Calculations on tetragonal Fe₄Al₃ intermetallic (space group I4/mmm, #139) with PBEsol+DMFT yield an electronic heat capacity coefficient γ of 189.49 mJ/(mol K²).